Simulation summary

With DFT-r2SCAN, we obtain for PdZn2In [Cmcm] a size of the Zn NMR quadrupolar coupling CQ of 9.00 MHz, a frequency of the uppermost Zn NQR line of 2.70 MHz, a main component Vzz of the EFG tensor at In of -15.8 ×10²¹ V/m², a η of the EFG at In of 0.32, a size of the In NMR quadrupolar coupling CQ of 295 MHz and a frequency of the uppermost In NQR line of 48.7 MHz.

Calculations on Cs4Rb3TlI8 [R-3m] with r²SCAN+rVV10 yield a ΔHf of -1.60 eV atom⁻¹.

With DFT-r2SCAN, we obtain for Hf4CoSi [I422] a number of 5d electrons per hafnium atom in filled states of 3.1, an occupied Hf 5d band center relative to the Fermi level of -1.79 eV, a number of 3d electrons per cobalt atom in filled states of 7.8, an occupied Co 3d band center relative to the Fermi level of -2.23 eV, a number of 3p electrons per silicon atom in filled states of 3.1 and an occupied Si 3p band center relative to the Fermi level of -3.25 eV.

With DFT-r2SCAN, we obtain for ZnAlAsSe [P3m1] a calculated smallest direct band-gap energy Eg,dir of 1.98 eV.

Calculations on Sc3Au2Zn [P-3m1] with DFT-r2SCAN yield a D(EF) with spin-orbit interaction of 0.60 per eV per atom.

With DFT-r2SCAN, we obtain for Mg4PdZn [I422] a number of 4d electrons per palladium atom in filled states of 9.7, an occupied Pd 4d band center relative to the Fermi level of -3.45 eV, a number of 3d electrons per zinc atom in filled states of 10 and an occupied Zn 3d band center relative to the Fermi level of -7.65 eV.

With DFT-HSE06, we obtain for a (001) slab of Ca3Al2TiO8 [P2_1] (outermost layer 2 O, subsurface Ti, from the bulk band edges) a conduction band minimum below the vacuum level of 2.54 eV.

With HSE06+D3(BJ), we obtain for B2S2Te9 [C2] a volume per atom of 26.8 A^3/atom.

Calculations on Zr3Ir2CuGa2Al [Amm2] with DFT-r2SCAN yield a CIE 1976 lightness of 77, an a* of 3, a b* value of 0.00 and a chroma C* of 3.

Calculations on Cs2Mg3MoF12 [C2/m] with r²SCAN+U yield an on-site magnetic moment m_Mo of 1.10 Bohr magnetons.

With r²SCAN+rVV10, we obtain for Na3ReBr8 [C222] a μ_0M_s of 0.066 T and a spin polarisation at the Fermi level of 99 %.

Calculations on C16H16N4OS [P-1] with r²SCAN+rVV10 yield a number of 2p electrons per carbon atom in filled states of 2.7, a C 2p-band center vs. VBM (occupied states) of -5.37 eV, a number of 1s electrons per hydrogen atom in filled states of 0.7, a H 1s-band center vs. VBM (occupied states) of -6.20 eV, a number of 2p electrons per oxygen atom in filled states of 4.1 and an O 2p-band center vs. VBM (occupied states) of -4.89 eV.